First-principles data

MnCuSrGe₂ (I4̄m2)
functional: HSE06
theoretical bandgap energy: 0.0 eV

Cu₃Pt₅ (Cmmm)
functional: r²SCAN
shortest Pt–Cu bond length: 2.63 angstrom
closest Pt–Pt contact distance: 2.70 angstrom

CH₃SnNO (Pnma)
functional: r²SCAN+D3(BJ)
average electron effective mass: 1.23 m₀

In₂Sr₆N (Fm3̄m)
functional: r²SCAN
450 nm reflectance: 39 %
550 nm reflectance: 41 %
633 nm reflectance: 48 %
650 nm reflectance: 49 %

MnS2 (P-3m1), +1.2% biaxial strain in the (0001) plane
functional: LDA
M_orb for the most magnetic atomic species: 0.001 μB
elastic strain energy: 1.125 meV atom⁻¹
average in-plane stress (tensile positive): 1.572 GPa

Cu₃Mn₂F₁₂·12H₂O (P1̄)
functional: HSE06
theoretical bandgap energy: 3.7 eV

AgSnO₅P (C2/c), (100) facet, O termination above O and AgSnOP, from the bulk band edges
functional: HSE06
surface electron affinity χ: 4.0 eV

Ag₂AsPSe₄ (P1)
functional: r²SCAN+rVV10
bulk-to-shear modulus ratio: 2.47
longitudinal acoustic velocity: 2.57 km/s
transverse wave speed c_T: 1.32 km/s
average speed of sound: 1.48 km/s
T_Debye: 149 K
minimum lattice thermal conductivity κ_min: 0.33 W/(m·K)